Compound; Theory; Remark; Electron injection barrier [eV]; Hole injection barrier [eV]
Ti5Si3(0001)/Bi2O2S(110); r2SCAN+rVV10 with HSE06 band edges; this method failed a lab check: a barrier's change between two metals on one substrate; -0.607; 1.94
NbTe4(100)/monoclinic Ga2O3(100); r2SCAN+rVV10 with HSE06 band edges; this method failed a lab check: a barrier's change between two metals on one substrate; 1.29; 2.87